{"compound": "In3Ga2P4Sb", "space_group": "R3m", "method": "PET-OMAD-S (machine-learned potential)", "volume of the conventional unit cell (hexagonal axes, 30 atoms) [Å³]": 743.7}
{"compound": "3R-MoS2", "space_group": "R3m", "method": "HSE06+D3", "volume of the conventional unit cell (hexagonal axes, 9 atoms) [Å³]": 149.2, "volume per atom [Å³]": 16.58}
{"compound": "W3TcGeAs5", "space_group": "Cm", "method": "r²SCAN", "volume of the conventional unit cell (20 atoms) [Å³]": 345.2}
{"compound": "4H-carborundum", "space_group": "P63mc", "method": "vdW-DF-C09", "volume of the conventional unit cell [Å³]": 84.61, "number of formula units Z": 4, "volume per atom [Å³]": 10.58}
{"compound": "CsFe2F6", "space_group": "Imma", "method": "r2SCAN+rVV10", "volume of the conventional unit cell [Å³]": 565.2, "number of formula units Z": 4}
{"compound": "Zr3PdZn3", "space_group": "Imm2", "method": "r²SCAN", "volume of the conventional unit cell [Å³]": 254.1, "number of atoms in the cell": 14}
{"compound": "RbSr2LaBr8", "space_group": "P2/m", "method": "r2SCAN+rVV10", "volume of the conventional unit cell (12 atoms) [Å³]": 463.8}
{"compound": "BaSrCa4P4", "space_group": "C2/m", "method": "HSE06", "volume of the conventional unit cell [Å³]": 595.8, "number of formula units Z": 2}
{"compound": "In5Ga2P6As", "space_group": "R3m", "method": "SevenNet-l3i5 (machine-learned potential)", "volume of the conventional unit cell (hexagonal axes, Z = 3) [Å³]": 1061, "volume per atom [Å³]": 25.26}
{"compound": "Zr2WAl2", "space_group": "P4/mbm", "method": "vdW-DF3-opt1", "volume of the conventional unit cell [Å³]": 181.9, "number of formula units Z": 2}
{"compound": "WP2", "space_group": "C2/m", "method": "SevenNet-0 (machine-learned potential)", "volume of the conventional unit cell (12 atoms) [Å³]": 178.6}
{"compound": "ice VIII (dihydrogen monoxide)", "space_group": "I41/amd", "method": "MACE-MPA-0+D3(BJ) (machine-learned potential)", "volume of the conventional unit cell (24 atoms) [Å³]": 160.3}
{"compound": "Hg5ZnS4Te2", "space_group": "P3m1", "method": "LDA", "volume of the conventional unit cell (12 atoms) [Å³]": 315.4}
{"compound": "Ta7Pt6", "space_group": "R-3m", "method": "MACE-MPA-0 (machine-learned potential)", "volume of the conventional unit cell (hexagonal axes, Z = 3) [Å³]": 654.7}
{"compound": "CaMnTe2O8", "space_group": "C2/m", "method": "HSE06", "volume of the conventional unit cell [Å³]": 339.1, "number of atoms in the cell": 24, "volume per atom [Å³]": 14.13}
{"compound": "Fe3Co6NiPd5", "space_group": "Cm", "method": "EAM (force field)", "volume of the conventional unit cell (30 atoms) [Å³]": 379.3}
{"compound": "alpha-plumbous oxide", "method": "PET-MAD-S 1.6+D3(BJ) (machine-learned potential)", "volume of the conventional unit cell (4 atoms) [Å³]": 82.99, "volume per atom [Å³]": 20.75}
{"compound": "BiMo2O6", "space_group": "C2/c", "method": "r²SCAN", "volume of the conventional unit cell [Å³]": 455.4, "number of formula units Z": 4, "volume per atom [Å³]": 12.65}
{"compound": "Ti3VC2Ge2", "space_group": "P3m1", "method": "HSE06", "volume of the conventional unit cell (8 atoms) [Å³]": 101.6}
{"compound": "Sc", "space_group": "Fm-3m", "method": "MACE-MPA-0 (machine-learned potential)", "volume of the conventional unit cell [Å³]": 98.87, "number of atoms in the cell": 4, "volume per atom [Å³]": 24.72}
{"compound": "Fe2NiCu", "space_group": "Cm", "method": "LDA", "volume of the conventional unit cell (8 atoms) [Å³]": 84.30, "volume per atom [Å³]": 10.54}
{"compound": "GaHfSbO6", "space_group": "P21/c", "method": "r2SCAN+rVV10", "volume of the conventional unit cell [Å³]": 396.0, "number of formula units Z": 4}
{"compound": "Ca3Si2As4", "space_group": "P21/c", "method": "r²SCAN", "volume of the conventional unit cell [Å³]": 856.1, "number of atoms in the cell": 36}
{"compound": "germanium", "method": "MS-PBEl", "volume of the conventional unit cell [Å³]": 184.6, "number of atoms in the cell": 8}
{"compound": "ullmannite-type PdSbTe", "method": "r2SCAN+rVV10", "volume of the conventional unit cell (Z = 4) [Å³]": 284.5}
{"compound": "Mg4ZnSe5", "space_group": "R3m", "method": "r2SCAN+rVV10", "volume of the conventional unit cell (hexagonal axes) [Å³]": 758.7, "number of formula units Z": 3}
{"compound": "BiAlO3", "space_group": "P4mm", "method": "MACE-MPA-0+D3(BJ) (machine-learned potential)", "volume of the conventional unit cell [Å³]": 59.87, "number of atoms in the cell": 5}
{"compound": "KTlI2", "space_group": "R3m", "method": "PET-OMat-S (machine-learned potential)", "volume of the conventional unit cell (hexagonal axes) [Å³]": 555.2, "number of formula units Z": 3}
{"compound": "Na2TiMoO6", "space_group": "P-1", "method": "HSE06", "volume of the conventional unit cell [Å³]": 248.0, "number of formula units Z": 2}
{"compound": "Rb3LiHf11Te24", "space_group": "P-1", "method": "r2SCAN+rVV10", "volume of the conventional unit cell [Å³]": 2648, "number of formula units Z": 2}
{"compound": "NbMo3", "space_group": "Immm", "method": "OFR2", "volume of the conventional unit cell (16 atoms) [Å³]": 254.8}
{"compound": "Cd3Hg2STe4", "space_group": "R3m", "method": "r²SCAN", "volume of the conventional unit cell (hexagonal axes) [Å³]": 998.2, "number of formula units Z": 3}